First-principles data

## orthorhombic ordered Ge₀.₂₅Sn₀.₆₂₅Si₀.₁₂₅ (Cmm2)
DFT-r2SCAN results
E_f: 0.17 eV per atom

## cubic MgTiPdAu intermetallic (F4̄3m)
DFT-r2SCAN results
ε′(633 nm): -0.90
optical dielectric constant (imaginary part, 633 nm): 14

## CaCl₂(100) grown on BP(100)
r²SCAN+rVV10 results
work of separation per unit area: 0.34 J m-2
minimum interfacial distance: 2.12 Å
interface dipole: 0.10 eV

## rhombohedral FeCoSi₂ (iron cobalt silicide) (R3)
DFT-r2SCAN results
E_f: -0.39 eV per atom

## Bi4Se7S (Cm), -2.4% uniaxial strain along [010]
optB88-vdW results
remark: doubtful: the differences between the cells may be largely numerical noise or rounding
electron band mass: 0.21 m_0

## HfSiO₄(110) on top of LaBO₃(011)
r²SCAN+rVV10 with HSE06 band edges results
ΔEv (HfSiO₄ relative to LaBO₃): -3.97 eV
ΔEc (HfSiO₄ relative to LaBO₃): -3.41 eV

## cubic dithulium trisulfide (Tm₂S₃) (Ia3̄)
SCAN results
remark: 4f levels left out
calculated band-gap energy: 2.59 eV
observed: Tm2S3 (cubic): band gap = 2.43 eV

## a-Si₀.₄₇Y₀.₃₁Al₀.₂₂O₁.₇₃
r²SCAN+rVV10 results
remark: a learned potential made the glass
electronic contribution to the dielectric constant: 2.86
static relative permittivity: 9.71

## tetragonal Y₅CoPd₄ intermetallic (P4/mmm)
DFT-r2SCAN results
volumetric mass density: 7.324 g/cm3
average nearest-neighbor distance ⟨dNN⟩: 3.000 Å
a: 3.476 Å
lattice parameter c: 17.44 Å
mean first-shell distance at the Pd site: 3.149 Å

## Cr2CoAl3 (P4/mmm)
MVS results
remark: not the ground state
net spin moment: 1.14 Bohr magnetons per atom

## O3-lithium cobalt dioxide, temperature: 600 K
r²SCAN+U results
median speed of heat-carrying phonons along the highest-κ direction: 4.3 km/s
median τph (heat carriers, highest-κ direction): 1.9 ps

## Sr(SCN)2 (C2/c), interstitial S, in equilibrium with the phases into which the crystal would decompose
r²SCAN with HSE06 band edges results
charge-state +2 formation energy (EF at the VB maximum): 0.57 eV
charge-state +1 formation energy (EF at the VB maximum): 0.93 eV
charge-state 0 formation energy (EF at the VB maximum): 1.53 eV
charge-state -1 formation energy (EF at the VB maximum): 4.77 eV
charge-state -2 formation energy (EF at the VB maximum): 8.27 eV

## monoclinic Pd₈Si₂Bi (C2/m)
DFT-r2SCAN results
CIELAB lightness L*: 79
CIE 1976 a* coordinate: 0.00
CIELAB b*: 3
C*: 3

## monoclinic CeEr₃S₆ (cerium erbium sulfide) (P2₁/m)
DFT-r2SCAN results
electron band mass: 0.77 m_0

## orthorhombic TiNi₂Pt intermetallic (Cmcm)
DFT-r2SCAN results
Ti 3d partial density of states at the Fermi level per eV per Ti atom: 0.15
Ni 3d partial density of states at the Fermi level per eV per Ni atom: 0.24
Pt 5d partial density of states at the Fermi level per eV per Pt atom: 0.094

## monoclinic Sc₅Pt intermetallic (C2/m)
DFT-r2SCAN results
number of electrons in occupied 3d states per Sc atom: 1.9
DOS-weighted average of E − EF over occupied Sc 3d states: -1.20 eV
number of electrons in occupied 5d states per Pt atom: 9.0
DOS-weighted average of E − EF over occupied Pt 5d states: -4.03 eV

## Ta3Sn (Pm-3n)
DFT-PBEsol results
volumetric mass density: 15.09 g/cm3
average nearest-neighbor distance ⟨dNN⟩: 2.708 Å
a: 5.261 Å
average of the 14 shortest interatomic distances from the Ta site: 3.057 Å
observed: a = 5.276 Å (A15)

## trigonal In₆Si₂O₇ (P3̄)
DFT-r2SCAN results
net spin moment: 0.00 Bohr magnetons per atom

## rhombohedral KCo₂CrCl₈ (potassium cobalt chromium chloride) (R3̄)
r²SCAN+U+rVV10 shifted to the HSE06 gap results
long-wavelength index of refraction: 1.87
optical dielectric constant: 3.51
index of refraction at 589 nm: 1.94
double refraction at long wavelengths: 0.018
birefringence at a wavelength of 589 nm: 0.029
reciprocal dispersive power: 14

## NiPt on amorphous HfSiO4
r²SCAN with HSE06 band edges results
remark: a learned potential made the glass; doubtful
p-type Schottky barrier height: 3.60 eV

## orthorhombic Li₂PdSe₂ (lithium palladium selenide) (Cmc2₁)
DFT-r2SCAN results
energy above the ground-state hull: 70 meV per atom
cohesive energy: 3.41 eV per atom
volumetric mass density: 4.71 g/cm3

## ZrS3 (Cmcm), at 4.5 GPa
DD-r²SCANH results
calculated band-gap energy: 1.67 eV
observed: ZrS3 (ZrSe3 type, P21/m) at ambient pressure: optical gap = 2.08 eV (single crystal, indirect exciton gap, E perpendicular to b, optical absorption)

## orthorhombic BaAgScS₃ (barium silver scandium sulfide) (Cmcm)
r²SCAN with spin–orbit coupling results
valence-band spin-splitting energy: 0.00 meV
valence-band spin-splitting constant: 0.00 eV Å
conduction-band spin splitting: 0.00 meV
conduction-band spin-splitting constant α: 0.00 eV Å

## orthorhombic Ba₃SiCl₂ (Immm), neutral Cl vacancy (V_Cl), 30-atom supercell
DFT-PBEsol results
remark: doubtful: the moment doesn't fit the electron count, so bands are partly filled on this k-mesh
calculated energy gap between occupied and unoccupied states: 0.000 eV